Simulation summary

DFT-PBEsol gives calcium silicon nitride (CaSiN2) (No. 122) a unit cell volume of 190.3 Å³, a number of atoms in the cell of 16 and a volume per atom of 11.89 Å³.
r2SCAN+rVV10 predicts that Zn2Sn2As3P (No. 5) has a unit cell volume of 388.3 Å³, a number of formula units Z of 2 and a volume per atom of 24.27 Å³.
DFT (r2SCAN) gives In3GaF6 (No. 69) a unit cell volume of 710.4 Å³ and a number of atoms in the cell of 40.
DFT (r2SCAN) gives Cs2Co2O5 (No. 64) a unit cell volume of 743.0 Å³, a number of atoms in the cell of 36 and a volume per atom of 20.64 Å³.